| formula | symmetry | experiment | functional | remark | result |
|---|---|---|---|---|---|
| Fe2SnV | Fm-3m, #225 | - | BLYP | - | spin moment of iron 1.57 μ_B; spin moment of vanadium 0.00 μ_B |
| β-sodium ferrite | - | ordered moment 4.2 μB (β, for Fe, 290 K) | r2SCAN0 | - | spin moment of iron 3.83 μ_B |
| ilmenite iron(II) titanate | - | ordered moment 4 μB (for Fe, approximate, neutron diffraction) | HSE06+D3 | D3 may have made this false | spin moment of iron 3.42 μ_B |
| szomolnokite (FeSO4·H2O) | - | - | revPBE | - | spin moment of iron 3.38 μ_B |